Q: What does r2SCAN meta-GGA give for Zr2Ga in I4/mcm?
A: The mean interband ε2 from 800 to 2500 nm is 31.

Task: estimate the DFT (PBEsol) result for RbK2LaBr6 in R3 (+1% biaxial strain in (0001), no Poisson relaxation).
Answer: lowest optical phonon at the zone centre (negative if imaginary) 35.81 cm⁻¹, mean electronic relative permittivity 2.696, long-wavelength refractive index (mean over directions) 1.642 and birefringence (extraordinary less ordinary index) -0.004

Q: What does vdW-DF-cx give for α-PbO2-type MgH2 (+1.6% strain along the [010] axis, no transverse cell relaxation)?
A: The electron effective mass is 0.51 electron masses.

Task: estimate the r2SCAN+U result for LaMnGaO5 in Pbam.
Answer: magnetic moment 0.00 μB per atom

Task: estimate the r2SCAN meta-GGA result for LaHO in P4/nmm.
Answer: electron mass (in the ab plane) 0.65 m_e and electron mass (along c) 0.80 m_e

Q: What does r2SCAN+rVV10 give for tetragonal ZrH2(112) deposited on cubic TlBr(110)?
A: The shortest distance across is 2.66 Å.

Task: estimate the r2SCAN meta-GGA result for SmAcBe2O5 in Cc.
Answer: static dielectric constant 25.0

Task: estimate the HSE06 hybrid DFT result for RaNiCl6 in R-3m (at the lattice parameters of RaPdCl6).
Answer: theoretical band gap 1.45 eV

Q: What does r2SCAN meta-GGA give for Fr4Pa3Si4O17 in C2/m?
A: The plasma frequency is 0.12 eV, the rms Fermi velocity is 0.14 ×10⁵ m/s, the resistivity times mean free path is 495 ×10⁻¹⁶ Ω m², the lowest plasma frequency is 0.06 eV, the highest plasma frequency is 0.19 eV and the resistivity times mean free path along best axis is 217 ×10⁻¹⁶ Ω m².

Q: What does DFT (PBEsol) give for SnSi4C in Imm2?
A: The density of states within about 0.2 eV of the Fermi level is 0.243 states/eV per atom.

Task: estimate the HSE06+D3 result for MgTe in R-3m (+1% strain applied along the [11-20] axis).
Answer: theoretical band gap 2.79 eV
In experiments on unstrained MgTe (phase not stated), the band gap is 3.49 eV.

Task: estimate the r2SCAN meta-GGA result for MgGa2SiN4 in I-42m.
Answer: electron mass (in the ab plane) 0.27 m_e and electron mass (along c) 0.31 m_e

Task: estimate the r2SCAN+rVV10 and r2SCAN result for Sr4SnS5 in I4.
Answer: strongest infrared line 152 cm-1, strongest infrared line's intensity 1427 km/mol, total infrared intensity 4227 km/mol and highest polar longitudinal frequency 290 cm-1

Q: What does r2SCAN meta-GGA give for La4RhAgAu2 in R-3m?
A: The mean Bader charge (La) is 1.38 e, the mean Bader charge (Rh) is -1.69 e, the mean Bader charge (Ag) is -0.92 e and the mean Bader charge (Au) is -1.46 e.

Task: estimate the r2SCAN meta-GGA result for the CuAl–GaN(0001) interface.
Answer: interface energy -0.51 J/m²

Task: estimate the r2SCAN+rVV10 result for Li2C6H4O8S2·2H2O in P-1.
Answer: mean on site force constant (Li) 58 N/m, mean on site force constant (H) 251 N/m, mean on site force constant (C) 763 N/m, mean on site force constant (O) 444 N/m and mean on site force constant (S) 1186 N/m

Q: What does r2SCAN+rVV10 give for Ag2ZnSiTe4 in I-42m (at 300 K)?
A: The lattice thermal conductivity (a) is 1.4 W/(m K), the lattice thermal conductivity (b) is 1.4 W/(m K) and the lattice thermal conductivity (c) is 0.90 W/(m K).

Q: What does r2SCAN meta-GGA give for an isolated Cu impurity in TiMoBC in Cmcm?
A: The heat of solution of Cu is 1.92 eV, the heat of solution of Cu at saturation is 1.92 eV, the change of volume by one atom of Cu is 7.5 Å³ and the excess of the heat at saturation over that from the element is 0.00 eV.

Q: What does r2SCAN+rVV10 give for Pt2Te4Cl in R-3m?
A: The unscreened plasma energy of free electrons is 3.18 eV, the least unscreened plasma energy over polarisations is 2.34 eV, the lowest plasmon is 19.37 eV, the sunlight absorbed by an opaque piece is 45 %, the daylight through a 10 nm film is 17 % and the width of hyperbolic range is 0.00 eV.

Q: What does DFT (PBEsol) give for K2CdSnS4 in I-42m ((110) plane strained biaxially by +1%)?
A: The lowest optical phonon at the zone centre (negative if imaginary) is 65.17 cm⁻¹, the mean electronic relative permittivity is 5.094 and the long-wavelength refractive index (mean over directions) is 2.257.

Q: What does r2SCAN+rVV10 give for fcc Ni(100) deposited on tetragonal BaWO4(001) (remark: this method failed a lab check: work of separation)?
A: The work of separation is 1.05 J/m².

Q: What does r2SCAN+rVV10 give for CrSe2 in P6_3/mmc?
A: The electron mass (in the ab plane) is 1.1 m_e and the electron mass (along c) is 6.7 m_e.

Q: What does r2SCAN+rVV10 give for Sb2POF13 in P2_1/c?
A: The density is 3.60 g/cm³, the energy above competing phases is -2 meV/atom and the cohesive energy is 3.92 eV/atom.

Task: estimate the r2SCAN meta-GGA result for the (001) facet of AgCu2Se2 in P-42_1m.
Answer: work function 5.28 eV